Sc9NiPd2 (space group Immm) / r²SCAN / unit cell volume (Z = 2): 498.3 Å³ / volume per atom: 20.76 Å³
U7Sn2B10 (space group P-3m1) / GGA-PBE / unit cell volume: 258.2 Å³ / number of atoms in the cell: 19 / volume per atom: 13.59 Å³
C3 Cr4 N1 (space group Pm-3m, #221) / PET-OMat-S (machine-learned potential) (remark: not the ground state) / unit cell volume: 68.31 Å³ / number of atoms in the cell: 8
Al1 S1 (space group C2/m, #12) / HSE06+D3(BJ) / unit cell volume (Z = 4): 167.8 Å³ / volume per atom: 20.98 Å³
B1 Be2 F2 K1 O3 (space group R32, #155) / r²SCAN / conventional cell volume (hexagonal axes, 27 atoms): 314.3 Å³
Ca1 O6 Se1 Ti1 (space group P-31c, #163) / r²SCAN / conventional cell volume (Z = 2): 216.8 Å³ / volume per atom: 12.05 Å³
Cd3 Mg2 Se2 Te3 (space group R3m, #160) / HISS / unit cell volume (hexagonal axes): 947.1 Å³ / number of formula units Z: 3
Co1 Sn4 (space group I4_1/acd, #142) / MACE-MPA-0 (machine-learned potential) / conventional cell volume: 905.0 Å³ / number of atoms in the cell: 40
Si2 W1 Zr1 (space group P-6m2, #187) / DFT-LDA / unit-cell volume: 66.66 Å³ / number of formula units Z: 1
Ge1 Si1 Ta1 (space group P3_112, #151) / r²SCAN / unit cell volume: 136.8 Å³ / number of atoms in the cell: 9
Pt3Se4Te2 (space group Cm) / r²SCAN+D3(BJ) / conventional cell volume (Z = 2): 394.8 Å³
Ac1 Na1 O2 (space group C2/c, #15) / r²SCAN / conventional cell volume (32 atoms): 583.7 Å³
Mg3 Ni4 O8 (space group R-3m, #166) / r²SCAN / conventional cell volume (hexagonal axes): 428.8 Å³ / number of formula units Z: 3 / volume per atom: 9.530 Å³
Cd2 Cs1 K1 Po2 S1 (space group Cm, #8) / r²SCANh / cell volume (Z = 2): 523.5 Å³ / volume per atom: 37.39 Å³
In2PSb (space group R3m) / PET-OMat-S (machine-learned potential) / unit cell volume (hexagonal axes): 376.3 Å³ / number of atoms in the cell: 12 / volume per atom: 31.36 Å³
Mn1 Mo1 O6 V1 (space group Pc, #7) / r²SCAN / unit-cell volume (Z = 2): 187.0 Å³ / volume per atom: 10.39 Å³